Formula	Symmetry	Theory	Result
orthorhombic Co<sub>2</sub>Ta<sub>11</sub>Se<sub>8</sub>	Pnnm	DFT-r2SCAN	shortest Co–Ta distance 2.49 Å; shortest Ta–Se distance 2.54 Å
monoclinic Sc<sub>2</sub>Ni<sub>5</sub>B<sub>4</sub>	C2	DFT-r2SCAN	smallest boron–boron separation d<sub>min</sub> 1.76 Å; shortest Ni–B distance 1.99 Å; shortest Sc–B distance 2.54 Å
monoclinic Rb<sub>2</sub>CdU<sub>2</sub>Se<sub>6</sub>	C2/m	r²SCAN+rVV10	shortest U–Se distance 2.83 Å; shortest Cd–Se distance 2.88 Å; shortest Rb–Se distance 3.41 Å
C16H17ClO2Sn	Cc	r²SCAN+rVV10	shortest H–C distance 1.08 Å; shortest C–O distance 1.25 Å; smallest carbon–carbon separation d<sub>min</sub> 1.39 Å; shortest C–Cl distance 1.78 Å; shortest Sn–C distance 2.12 Å
trigonal Ba<sub>6</sub>Ir<sub>2</sub>Ag	P-31m	DFT-r2SCAN	shortest Ba–Ir distance 3.05 Å; shortest Ba–Ag distance 3.49 Å
LaAu2O4	I41/a	DFT-r2SCAN	shortest Au–O distance 2.08 Å; shortest La–O distance 2.52 Å
monoclinic vanadium tetrafluoride	C2/m	r²SCAN+U+rVV10	shortest V–F distance 1.73 Å
orthorhombic Rb<sub>4</sub>OBrCl	Cmcm	r²SCAN+rVV10	shortest Rb–O distance 2.65 Å; shortest Rb–Cl distance 3.38 Å; shortest Rb–Br distance 3.41 Å